triclinic MoHf2O6 [P-1] | r2SCAN+U | phonon mean free path at 50% cumulative lattice thermal conductivity at 300 K (BTE, r2SCAN+U) 73.7 nm | four-phonon contribution to the total scattering rate of heat-carrying phonons at 300 K (BTE, r2SCAN+U) 2.4 %